Calculated properties

compound	space group	functional	result
Rb₂NaTlF₆	Fm3̄m, No. 225	DFT (r2SCAN)	elastic constant (C11) 83.3 GPa; elastic constant (C12) 21.9 GPa; elastic constant (C44) 17.9 GPa
Ba₃In₂Al₃	P6₃/mmc, No. 194	DFT (r2SCAN)	elastic constant (C11) 67.6 GPa; elastic constant (C12) 8.6 GPa; elastic constant (C13) 26.6 GPa; elastic constant (C33) 56.2 GPa; elastic constant (C44) 19.7 GPa
C₆H₁₆Cu₂F₄N₂O₆P₂	P2₁/c, No. 14	r2SCAN+rVV10	elastic constant (C11) 60.9 GPa; elastic constant (C12) 21.1 GPa; elastic constant (C13) 31.1 GPa; elastic constant (C22) 46.1 GPa; elastic constant (C23) 17.7 GPa; elastic constant (C33) 40.5 GPa
K₂NaYF₆	Fm3̄m, No. 225	DFT (r2SCAN)	elastic constant (C11) 90.8 GPa; elastic constant (C12) 17.7 GPa; elastic constant (C44) 14.4 GPa
Sr₂AuAs	R3̄m, No. 166	r2SCAN+rVV10	elastic constant (C11) 70.7 GPa; elastic constant (C12) 21.1 GPa; elastic constant (C13) 28.0 GPa; elastic constant (C33) 31.7 GPa; elastic constant (C44) 28.8 GPa; elastic constant (C14) 9.0 GPa
Ni₂P₂Se₃S₃	P1, No. 1	r2SCAN+rVV10	elastic constant (C11) 142 GPa; elastic constant (C12) 37.7 GPa; elastic constant (C13) 7.6 GPa; elastic constant (C22) 138 GPa; elastic constant (C23) 8.6 GPa; elastic constant (C33) 34.8 GPa
C₉H₈MgN₂O₆	Cc, No. 9	r2SCAN+rVV10	elastic constant (C11) 49.2 GPa; elastic constant (C12) 34.9 GPa; elastic constant (C13) 19.2 GPa; elastic constant (C22) 75.5 GPa; elastic constant (C23) 4.9 GPa; elastic constant (C33) 24.6 GPa
LaY2Ag6	P6/mmm	DFT (r2SCAN)	elastic constant (C11) 119 GPa; elastic constant (C12) 88.7 GPa; elastic constant (C13) 45.6 GPa; elastic constant (C33) 67.0 GPa; elastic constant (C44) 18.8 GPa
Ca₅CdO₆	C2/m, No. 12	DFT (r2SCAN)	elastic constant (C46) 0.0 GPa
Ba₂FeV₂O₉	P2₁/m, No. 11	r2SCAN+U	elastic constant (C44) 23.9 GPa; elastic constant (C55) 25.7 GPa; elastic constant (C66) 29.2 GPa; elastic constant (C15) 4.1 GPa; elastic constant (C25) -8.1 GPa; elastic constant (C35) 5.5 GPa
La₅Nb₂O₁₂	C2/m, No. 12	DFT (r2SCAN)	elastic constant (C46) 5.9 GPa
Cs₃BAs₂	C2/c, No. 15	r2SCAN+rVV10	elastic constant (C11) 26.2 GPa; elastic constant (C12) 12.1 GPa; elastic constant (C13) 11.4 GPa; elastic constant (C22) 22.5 GPa; elastic constant (C23) 11.8 GPa; elastic constant (C33) 27.9 GPa
Pd₂Zn₃Al₂	C2/m, No. 12	DFT (r2SCAN)	elastic constant (C44) 84.5 GPa; elastic constant (C55) 66.9 GPa; elastic constant (C66) 96.3 GPa; elastic constant (C15) -2.5 GPa; elastic constant (C25) 1.5 GPa; elastic constant (C35) -5.9 GPa
La₂SnSb	Cmcm, No. 63	r2SCAN+rVV10	elastic constant (C11) 98.8 GPa; elastic constant (C12) 27.8 GPa; elastic constant (C13) 60.9 GPa; elastic constant (C22) 114 GPa; elastic constant (C23) 18.6 GPa; elastic constant (C33) 94.3 GPa
SrCaAuZn	Amm2	DFT (r2SCAN)	elastic constant (C44) 16.3 GPa; elastic constant (C55) 18.7 GPa; elastic constant (C66) 17.4 GPa
Rh6B2P	C2/m	DFT (r2SCAN)	elastic constant (C11) 293 GPa; elastic constant (C12) 188 GPa; elastic constant (C13) 199 GPa; elastic constant (C22) 292 GPa; elastic constant (C23) 215 GPa; elastic constant (C33) 303 GPa
Sr₃Cr₂HfO₉	C2, No. 5	r2SCAN+U	elastic constant (C46) -5.3 GPa
ordered Ga₀.₅Al₀.₅N	P3m1, No. 156	DFT (r2SCAN)	elastic constant (C11) 385 GPa; elastic constant (C12) 136 GPa; elastic constant (C13) 98.5 GPa; elastic constant (C33) 404 GPa; elastic constant (C44) 107 GPa; elastic constant (C14) -2.0 GPa
V₄CN	C2/m, No. 12	DFT (r2SCAN)	elastic constant (C11) 402 GPa; elastic constant (C12) 153 GPa; elastic constant (C13) 181 GPa; elastic constant (C22) 486 GPa; elastic constant (C23) 96.1 GPa; elastic constant (C33) 465 GPa
YBO₂Se	Cmc2₁, No. 36	DFT (r2SCAN)	elastic constant (C11) 127 GPa; elastic constant (C12) 24.3 GPa; elastic constant (C13) 23.1 GPa; elastic constant (C22) 73.3 GPa; elastic constant (C23) 31.1 GPa; elastic constant (C33) 189 GPa
Mg₃Ir₂PdIn₃	P6̄2m, No. 189	DFT (r2SCAN)	elastic constant (C11) 191 GPa; elastic constant (C12) 108 GPa; elastic constant (C13) 72.8 GPa; elastic constant (C33) 132 GPa; elastic constant (C44) 43.9 GPa
La₃FeZn	C2/m, No. 12	DFT (r2SCAN)	elastic constant (C11) 58.0 GPa; elastic constant (C12) 20.0 GPa; elastic constant (C13) 27.4 GPa; elastic constant (C22) 42.7 GPa; elastic constant (C23) 25.3 GPa; elastic constant (C33) 51.4 GPa
CaCu₂BS₄	I4̄2m, No. 121	DFT (r2SCAN)	elastic constant (C11) 158 GPa; elastic constant (C12) 70.3 GPa; elastic constant (C13) 64.3 GPa; elastic constant (C33) 76.8 GPa; elastic constant (C44) 39.2 GPa; elastic constant (C66) 43.6 GPa
SrIn2Ge2	P-3m1	DFT (r2SCAN)	elastic constant (C11) 103 GPa; elastic constant (C12) 28.2 GPa; elastic constant (C13) 25.4 GPa; elastic constant (C33) 75.9 GPa; elastic constant (C44) 23.2 GPa; elastic constant (C14) 2.0 GPa
W2PdPt3	Pmm2	DFT (r2SCAN)	elastic constant (C44) 189 GPa; elastic constant (C55) 90.3 GPa; elastic constant (C66) 172 GPa
ZrNiIn5	P4/mmm	DFT (r2SCAN)	elastic constant (C11) 134 GPa; elastic constant (C12) 42.7 GPa; elastic constant (C13) 75.8 GPa; elastic constant (C33) 116 GPa; elastic constant (C44) 18.8 GPa; elastic constant (C66) 39.9 GPa
C17H11NdO11	P-1	r2SCAN+rVV10	elastic constant (C24) -4.8 GPa; elastic constant (C25) -5.2 GPa; elastic constant (C26) 5.5 GPa; elastic constant (C34) -14.6 GPa; elastic constant (C35) 1.9 GPa; elastic constant (C36) -1.3 GPa
Mn₇ZnN₂	P4/mmm, No. 123	DFT (r2SCAN)	elastic constant (C11) 275 GPa; elastic constant (C12) 52.4 GPa; elastic constant (C13) 65.4 GPa; elastic constant (C33) 301 GPa; elastic constant (C44) 84.7 GPa; elastic constant (C66) 84.0 GPa
Na2MgMnO4	P2/m	r2SCAN+U	elastic constant (C46) 7.3 GPa
Ca₃Au₂	P4/mbm, No. 127	DFT (r2SCAN)	elastic constant (C11) 69.5 GPa; elastic constant (C12) 33.0 GPa; elastic constant (C13) 37.4 GPa; elastic constant (C33) 58.6 GPa; elastic constant (C44) 21.4 GPa; elastic constant (C66) 18.0 GPa
CoAuSe₂	R3̄m, No. 166	DFT (r2SCAN)	elastic constant (C11) 135 GPa; elastic constant (C12) 44.9 GPa; elastic constant (C13) 59.7 GPa; elastic constant (C33) 307 GPa; elastic constant (C44) 15.9 GPa; elastic constant (C14) 0.5 GPa
C₂₀H₃₀N₈O₈	P1̄, No. 2	r2SCAN+rVV10	elastic constant (C11) 16.3 GPa; elastic constant (C12) 11.1 GPa; elastic constant (C13) 5.5 GPa; elastic constant (C22) 38.7 GPa; elastic constant (C23) 5.9 GPa; elastic constant (C33) 18.6 GPa